First-principles data

* MnMo2F12 (space group P-1): r2SCAN+U+rVV10 K/G 1.58, longitudinal sound velocity 3.12 km/s, transverse wave speed cT 1.83 km/s, vm 2.03 km/s, ΘD 254 K, κ_min 0.67 W/(m K)